Calculated properties

HfNi2Si2 (space group I4/mmm)
functional: r2SCAN
theoretical band-gap energy: 0.00 eV

defect chalcopyrite CdAl2Te4, Cd monovacancy (VCd)
functional: r2SCAN+rVV10 with HSE06 band edges
(−1/−2) charge transition level above the VBM: 1.06 eV
(−1/−2) charge transition level below the CBM: 1.51 eV

La2Zn2Sn (space group Cmmm)
functional: r2SCAN
C44: 32.8 GPa
C55: 33.3 GPa
C66: 37.5 GPa

ordered Cd0.25Hg0.75Te (space group I-42m), [001]–[110] shear strain: +6.75%
functional: r2SCAN
softest optical mode frequency at q = 0 (negative if unstable): 17.26 cm^-1

Sr2LaGa4 (space group Immm)
functional: r2SCAN
remark: metallic, and in good metals electrons carry most of the heat
ratio of bulk modulus to shear modulus: 1.43
longitudinal sound velocity: 4.01 km s⁻¹
shear sound velocity: 2.41 km s⁻¹
average sound velocity: 2.67 km s⁻¹
θ_Debye: 262 K
minimum lattice thermal conductivity κ_min: 0.53 W m-1 K-1

YAsTe (space group Pnma), NM calculation
functional: r2SCAN
crystallographic density Dx: 6.34 g/cm³
atomisation energy per atom: 4.45 eV/atom

Na2MgCo3O8 (space group C2/m)
functional: r2SCAN+U
hole effective mass along the b axis: 2.9 m_0
hole eff. mass (12° from a): 7.6 m_0
hole effective mass at 12 degrees from the direction perpendicular to the ab plane: 17 m_0

Sr6PdZn (space group P-31c)
functional: r2SCAN
cell volume per atom: 45.6 Å³/atom

amorphous Hf18.18Si18.18O45.45N18.18, O monovacancy (VO)
functional: HSE06
remark: this method missed its lab check in oxides; a learned potential made the glass
trap level σ over sites (vertical transition +1 → +2, energies from Ev): 0.76 eV
trap level σ over sites (vertical transition +1 → 0, energies from Ev): 0.55 eV
trap level σ over sites (vertical transition 0 → +1, energies from Ev): 1.01 eV
trap level σ over sites (vertical transition -1 → 0, energies from Ev): 0.32 eV
trap level σ over sites (vertical transition -2 → -1, energies from Ev): 0.79 eV

NiAu3 (space group P4/mmm)
functional: r2SCAN
cell volume per atom: 15.7 Å³/atom

Y3CuGeS7 (space group P63), absolute temperature 600 K
functional: r2SCAN
lattice thermal conductivity: 1.1 W m-1 K-1
lattice thermal conductivity κ_pure of isotopically pure material: 1.1 W m-1 K-1
lattice contribution to the thermal conductivity with 100 nm grains: 0.95 W m-1 K-1
phonon thermal diffusivity: 0.57 mm²/s
isochoric heat capacity per unit volume: 1.97 MJ/(m³ K)
heat-capacity-weighted anharmonic linewidth (% of frequency): 4.4

NH4AgZn2F6(100) surface (space group Pmn21)
functional: r2SCAN
surface energy: 0.46 J/m^2

calcium indium sulfide (CaIn2S4) (space group P4122)
functional: HSE06
theoretical band-gap energy: 1.92 eV
measured: CaIn2S4 (Fd-3m): optical gap = 2.03 eV (powder, direct, hydrothermal microspheres, UV-Vis DRS Tauc plot)

Al2SiO5 (space group R32)
functional: r2SCAN
bulk modulus K: 193 GPa
measured: Al2SiO5 (sillimanite, Pnma): bulk modulus = 171 GPa (isothermal, K' refined as 4(3))

Ca2Pt3O8 (space group R-3m), F replacing O (FO), lattice site 18h, frac. coords 0.15 0.85 0.24, host decomposition products as atomic reservoirs
functional: r2SCAN with HSE06 band edges
energy of formation for net charge +1 with the electron chemical potential at the VBM: 0.81 eV
energy of formation for net charge 0 with the electron chemical potential at the VBM: 2.27 eV
energy of formation for net charge -1 with the electron chemical potential at the VBM: 4.36 eV

Nb5IrPt4 (space group P4/mmm)
functional: r2SCAN
theoretical energy gap including spin-orbit interaction: 0.00 eV

LiOH (001)/InGaP2 (001) [zincblende (100)] interface
functional: r2SCAN+rVV10
interface separation energy: 0.384 J/m^2
minimum interfacial distance: 1.97 Å
dipole-induced potential shift at the interface: -2.64 eV

WSe2 monolayer supported on Cu (100)
functional: r2SCAN+rVV10 with HSE06 band edges
remark: this method failed a lab check: a barrier's change between two contacts, against spectra
barrier height ΦBn: 0.717 eV
barrier height ΦBp: 1.03 eV

Ag2HfAs2O6 (space group C2/m), positive charge carriers (holes)
functional: HSE06 + spin-orbit coupling
Seebeck coefficient α for a doping density of 1e+18/cm³ at 600 K: 588 uV/K
Seebeck coefficient α for a doping density of 1e+19/cm³ at 600 K: 391 uV/K
Seebeck coefficient α for a doping density of 1e+20/cm³ at 600 K: 204 uV/K
Seebeck coefficient α for a doping density of 1e+21/cm³ at 600 K: 73 uV/K

CuMnZrS4 (space group Imma), absolute temperature 300 K
functional: r2SCAN
cubic-to-harmonic force ratio in percent at classical thermal displacements: 22
% of heat-carrying phonon scattering from 4ph processes: 9
coherence contribution to lattice thermal conductivity in percent: 10

defect chalcopyrite zinc gallium selenide, Se-on-Zn antisite defect (SeZn), under the most favorable growth conditions for the defect
functional: r2SCAN with HSE06 band edges
energy of formation for net charge +2 with the electron chemical potential at the VBM: 0.52 eV
energy of formation for net charge +1 with the electron chemical potential at the VBM: 0.70 eV
energy of formation for net charge 0 with the electron chemical potential at the VBM: 1.37 eV
energy of formation for net charge -1 with the electron chemical potential at the VBM: 3.17 eV
energy of formation for net charge -2 with the electron chemical potential at the VBM: 5.04 eV

MgCdTe2 (space group Pmc21)
functional: r2SCAN and r2SCAN+rVV10
n (E ∥ a): 2.445
refractive index nb (E ∥ b): 2.431
n (E ∥ c): 2.455

RaHgF5 (space group Immm)
functional: HSE06
largest unsigned sphere-projected magnetic moment among mercury sites: 0.36 μB
largest unsigned sphere-projected magnetic moment among fluorine sites: 0.18 μB

Sc8Co2Ru (space group C2/m)
functional: r2SCAN
C44: 21.1 GPa
C55: 28.2 GPa
C66: 26.2 GPa
C15: -1.9 GPa
C25: 4.5 GPa
C35: -7.5 GPa